First-principles data

Task: estimate the DFT (r2SCAN) result for ThMo2Si2C in No. 123.
Answer: formation enthalpy -0.5 eV/atom

Task: estimate the r²SCAN+U result for CeCoF6 in No. 166.
Answer: formation enthalpy -3.3 eV/atom

Q: What does hybrid DFT (HSE06) give for SnTe3 in No. 129 (remark: doubtful: it includes the strain energy of another functional's geometry)?
A: The formation enthalpy is 0.0 eV/atom.

Task: estimate the optB88-vdW result for Ca2Cu3AlGe4 in No. 115 (remark: doubtful: it includes the strain energy of another functional's geometry).
Answer: formation enthalpy -0.4 eV/atom

Q: What does DFT (r2SCAN) give for Sc2NbC2 in R-3m?
A: The formation enthalpy is -0.7 eV/atom.

Q: What does DFT (r2SCAN) give for TiCuAuAl in No. 216?
A: The formation enthalpy is -0.4 eV/atom.

Task: estimate the DFT (r2SCAN) result for Mg16GaAl12 in No. 217.
Answer: formation enthalpy 0.0 eV/atom

Task: estimate the DFT (r2SCAN) result for Sc2CoGe2 in No. 12.
Answer: formation enthalpy -0.8 eV/atom

Task: estimate the DFT (r2SCAN) result for SrLaMg in I4mm.
Answer: formation enthalpy 0.0 eV/atom

Q: What does OFR2 give for Ca2Rh in No. 225 (remark: doubtful: it includes the strain energy of another functional's geometry)?
A: The formation enthalpy is -0.2 eV/atom.

Task: estimate the AM05 result for RbCoO2 in No. 194.
Answer: formation enthalpy -1.1 eV/atom

Task: estimate the r²SCAN+U result for Ca2VO3 in No. 164.
Answer: formation enthalpy -2.9 eV/atom

Task: estimate the r²SCAN+U+rVV10 result for SrMnCl6 in No. 15.
Answer: formation enthalpy -1.7 eV/atom

Task: estimate the r²SCAN+U result for FeF3 in No. 62.
Answer: formation enthalpy -2.5 eV/atom
In experiments on FeF3 (R-3c), the formation enthalpy is -1042 kJ/mol, or -2.7 eV/atom (298 K).

Task: estimate the DFT (PBEsol) result for Ba2Pt3 in No. 166.
Answer: formation enthalpy -0.6 eV/atom

Q: What does DFT (r2SCAN) give for Ca2Pd4SnGe3 in No. 115?
A: The formation enthalpy is -0.7 eV/atom.